Computed values

cubic Cr3Si (trichromium silicide) in #223 (ε_biax = -3.6% in the (110) plane, all other strains zero) was studied in DFT-r2SCAN, where its lowest optical phonon at the zone centre (negative if imaginary) equals 238.2 cm⁻¹.

Within DFT-PBEsol, tetragonal RbMg4P2As in #123 (+3.6% [100] uniaxial strain) is found to have a lowest optical phonon at the zone centre (negative if imaginary) of 21.51 cm⁻¹.

tetragonal HfTiN2O in #107 was studied in DFT-r2SCAN, where its lowest optical phonon at the zone centre (negative if imaginary) equals 176.5 cm⁻¹, its mean electronic relative permittivity equals 6.330 and its long-wavelength refractive index (mean over directions) equals 2.516.

Within DFT-PBEsol, monoclinic NaLiCd2I6 in #8 is found to have a lowest optical phonon at the zone centre (negative if imaginary) of 15.09 cm⁻¹, a mean electronic relative permittivity of 4.310 and a long-wavelength refractive index (mean over directions) of 2.076.

tetragonal Pd4Au3Al in #139 was studied in DFT-PBEsol, where its lowest optical phonon at the zone centre (negative if imaginary) equals 88.73 cm⁻¹, its resistivity from phonons at 300 K (in the basal plane) equals 5.791 μΩ cm, its resistivity from phonons at 300 K (along c) equals 6.515 μΩ cm, its electron-phonon coupling constant λ equals 0.090 and its electrons' mean free path at 300 K equals 38.23 nm.

Within DFT-PBEsol, rhombohedral MgLa2SnO6 in #148 (+1.6% [0001] uniaxial strain) is found to have a lowest optical phonon at the zone centre (negative if imaginary) of -62.79 cm⁻¹, a mean electronic relative permittivity of 4.670, a long-wavelength refractive index (mean over directions) of 2.161 and a birefringence (extraordinary less ordinary index) of -0.078.

Within DFT-PBEsol, SrZn2P2 in P-3m1 (at 6 GPa) is found to have a lowest optical phonon at the zone centre (negative if imaginary) of 91.65 cm⁻¹, a mean lattice thermal conductivity at 300 K of 13.14 W/(m K), a lattice thermal conductivity across the c axis at 300 K of 15.50 W/(m K), a lattice thermal conductivity along the c axis at 300 K of 8.433 W/(m K) and a mean lattice thermal conductivity at 300 K with a single isotope of each element of 14.16 W/(m K).

Within MACE-MPA-0 (machine-learned potential), orthorhombic SrGaBO4 in #62 is found to have a lowest optical phonon at the zone centre (negative if imaginary) of -85.31 cm⁻¹.